r2SCAN meta-GGA predicts that the (001) facet of tellurium pentoxide (Te2O5) (space group P2_1, monoclinic) (terminated by O over Te) has a surface energy σ of 0.55 J m-2.
r2SCAN meta-GGA predicts that Ba2Rh3PdSb4 (space group P-4m2, tetragonal) has a density of electronic states at ε_F of 0.56 per eV per atom.
r²SCAN+rVV10 gives FeGeO2 (space group Cm) a V/N of 12.0 Å3/atom.
r2SCAN meta-GGA predicts that potassium metaarsenate (KAsO3) (space group P2_12_12_1, orthorhombic) has an energy above the convex hull of 10 meV/atom, an energy of cohesion of 4.11 eV/atom and a D_calc of 3.06 g/cm3.
r²SCAN+U predicts that NiSb2F8 (space group C2/c, monoclinic) has an average Ni Bader charge of 1.50 e, an average Sb Bader charge of 2.23 e and an average F Bader charge of -0.75 e.
r²SCAN+rVV10 gives Ba4Bi2N (space group I4/mmm, tetragonal) a shortest Ba–N bond length of 2.65 Å and a shortest Ba–Bi bond length of 3.59 Å.
r2SCAN meta-GGA predicts that Pb2Cu3PdO7 (space group P2/m, monoclinic) has a maximum atomic magnetic moment μ_max of 0.56 μ_B, a volume magnetization μ_0M of 0.00 T and a ferromagnetic stabilization energy relative to the lowest competing magnetic order of -58 meV per magnetic atom.
r²SCAN+U gives Ni2ScTaO6 (space group R3) a stiffness coefficient c11 of 308 GPa, a stiffness coefficient c12 of 145 GPa, a stiffness coefficient c13 of 135 GPa, a stiffness coefficient c33 of 284 GPa, a stiffness coefficient c44 of 88.7 GPa and a stiffness coefficient c14 of -2.6 GPa.